DFT results

## Sc2WBiO8 in Cmmm
DFT-PBEsol results
unit-cell volume (Z = 2): 298.7 Å³

## Ag2AuAl in P4/mmm
AM05 results
unit-cell volume (Z = 1): 65.04 Å³
volume per atom: 16.26 Å³

## Sc3TlIn2Te6 in C2/m
hybrid DFT (HSE06) results
unit-cell volume: 751.4 Å³
number of atoms in the cell: 24

## XeF2 in I4/mmm
SevenNet-0+D3(BJ) (machine-learned potential) results
unit-cell volume: 135.2 Å³
number of formula units Z: 2
volume per atom: 22.53 Å³